Simulation summary

At the HSE06 level, Mg$_4$NiO$_4$(OH)$_2$ (P$\bar{3}$m1) shows a largest absolute integrated magnetization in any Ni atomic sphere of 1.71 Bohr magnetons and a largest absolute integrated magnetization in any O atomic sphere of 0.13 Bohr magnetons.

According to r2SCAN, HoPd2Ge (Pnma, #62) has an enthalpy of formation of -0.95 eV atom⁻¹.